First-principles data

r2SCAN+rVV10 with HSE06 band edges run on CaFe2O4-type SrY2O4(100) with a trigonal MgAl2C2(0001) overlayer finished: valence offset (film less substrate) = 2.21 eV, conduction offset (film less substrate) = -0.56 eV
r2SCAN+rVV10 with HSE06 band edges run on orthorhombic LaGaO3(001) with a cubic LaAlO3(110) overlayer finished: valence offset (film less substrate) = 0.19 eV, conduction offset (film less substrate) = -0.44 eV
r2SCAN+rVV10 with HSE06 band edges run on rhombohedral MoS2(0001) with a hexagonal ZnO(0001)A overlayer finished: valence offset (film less substrate) = -0.122 eV, conduction offset (film less substrate) = 0.989 eV
r2SCAN+rVV10 with HSE06 band edges run on hexagonal BN(0001) with a tetragonal TeO2(101) overlayer finished: valence offset (film less substrate) = -0.18 eV, conduction offset (film less substrate) = -1.58 eV
r2SCAN+rVV10 with HSE06 band edges run on Fm-3m MgO(100) on F-43m ScNiSb(100), fit 2 finished: valence offset (film less substrate) = -3.42 eV, conduction offset (film less substrate) = 2.91 eV
r2SCAN+rVV10 run on cubic BP(110) with a cubic GaN(110) overlayer finished: valence offset (film less substrate) = -1.82 eV
r2SCAN+rVV10 with HSE06 band edges run on rhombohedral AlF3(0001) with a trigonal GaPO4(0001) overlayer finished: valence offset (film less substrate) = 2.64 eV, conduction offset (film less substrate) = -1.39 eV
r2SCAN+rVV10 with HSE06 band edges run on hexagonal AgCoO2(0001) with a palmierite-type Sr3V2O8(0001) overlayer finished: valence offset (film less substrate) = -1.73 eV, conduction offset (film less substrate) = 0.71 eV
r2SCAN+rVV10 with HSE06 band edges run on rhombohedral SrNiF6(10-10) with a cubic Na2Se(110) overlayer finished: valence offset (film less substrate) = 3.16 eV, conduction offset (film less substrate) = 2.27 eV
r2SCAN+rVV10 with dielectric-dependent hybrid r2SCAN band edges run on chalcopyrite CuAlTe2(103) with a tetragonal AgAlSe2(103) overlayer, lattice match 3 (remark: not checked against measurements) finished: valence offset (film less substrate) = -1.22 eV, conduction offset (film less substrate) = -0.67 eV
r2SCAN+rVV10 with HSE06 band edges run on Pbam Bi2Al4O9(001) on Pm-3m SrTiO3(100), fit 2 finished: valence offset (film less substrate) = 0.0748 eV, conduction offset (film less substrate) = 0.599 eV
r2SCAN+rVV10 with HSE06 band edges run on cubic CdS(100) with a monoclinic AlNbO4(001) overlayer finished: valence offset (film less substrate) = -3.05 eV, conduction offset (film less substrate) = -0.05 eV